First-principles data

- zircon-type LuVO4 [I41/amd]: r2SCAN+D4 net magnetic moment 0.00 μB/formula unit